Computed values

Task: estimate the r2SCAN result for Sc5Mo2 (C2/m).
Answer: net magnetic moment 0.00 μB/formula unit

Task: estimate the r2SCAN result for Rb4LaNp3O12 (Im-3m).
Answer: net magnetic moment 0.00 μB/formula unit

Q: What does r2SCAN give for Ti2FeF9 (P-3m1) (remark: another spin order may be lower)?
A: The net magnetic moment is 5.04 μB/formula unit.

Task: estimate the r2SCAN+rVV10 result for (H3O)Na2(HF)(HF2)2F (C2/m).
Answer: net magnetic moment 0.00 μB/formula unit